orthorhombic Co2LaGeN [#63] was studied in HSEsol (remark: other calculations of this phase find no net moment), where its net moment equals 3.85 μB per formula unit.

Within r²SCAN, Na2MoO4 [Fddd] is found to have a net moment of 0.00 μB per formula unit.

Within PBEsol+SOC, tetragonal AlRh2Mn [#123] (remark: other calculations of this phase find no net moment) is found to have a net moment of 4.07 μB per formula unit.

Within r2SCAN+rVV10, tetragonal Ga3RbF8 [#129] is found to have a net moment of 0.00 μB per formula unit.

monoclinic Be8BPO6N4 [#4] was studied in r2SCAN+rVV10, where its net moment equals 0.00 μB per formula unit.

monoclinic Re2BiO6 [#15] was studied in r²SCAN, where its net moment equals 0.00 μB per formula unit.

trigonal TiCaLiF6 [#163] was studied in r²SCAN, where its net moment equals 1.00 μB per formula unit.

Within r2SCAN+U, PbSb2O6-type CaSb2O6 [P-31m] is found to have a net moment of 0.00 μB per formula unit.

monoclinic HgAg2SiTe2Se2 [#5] was studied in r2SCAN+rVV10, where its net moment equals 0.00 μB per formula unit.

tetragonal Ga2FeMn [#123] was studied in r²SCAN, where its net moment equals 0.00 μB per formula unit.

cubic AlCuCo [#216] was studied in DFT-LDA, where its net moment equals 0.00 μB per formula unit.

Within BEEF-vdW, trigonal CoRuCaO6 [#162] (remark: another spin order may be lower) is found to have a net moment of 1.81 μB per formula unit.